formula & space group & case & experimental value & theory & result \\
\hline
tetragonal Mg2Pb2SSe3 & P4mm & - & - & DFT-HSE06 & calculated smallest direct gap 1.450 eV \\
tetragonal GaHg2CuS4 & I-4 & - & - & DFT-HSE06 & calculated smallest direct gap 0.979 eV \\
rhombohedral VCu3SSe3 & R3m & - & - & r2SCAN+rVV10 & calculated smallest direct gap 1.394 eV \\
orthorhombic zinc metagermanate & Amm2 & under uniaxial strain of +1.6% in the [010] direction & - & r2SCANh & calculated smallest direct gap 3.005 eV \\
monoclinic C14H4S12 & P21 & under uniaxial strain of -1.6% in the [100] direction & - & GW (G0W0 from r2SCAN) & calculated smallest direct gap 2.971 eV \\
K4ZnSb2 & R-3m & - & - & DFT-HSE06 & calculated smallest direct gap 1.492 eV; G_VRH 5.74 GPa; Hill-averaged Young's modulus 15.03 GPa; elastic stiffness coefficient c11 24.33 GPa; elastic stiffness coefficient c12 7.21 GPa; elastic stiffness coefficient c13 5.48 GPa \\
9R-ZnS & R3m & - & ZnS (zincblende, F-43m): band gap 3.54 eV (300 K, direct) & DFT-PBEsol & calculated smallest direct gap 2.131 eV \\
monoclinic Zn4SeS2Te & Cm & under uniaxial strain of +3.6% in the [100] direction & - & DD-RSH-CAM & calculated smallest direct gap 1.921 eV \\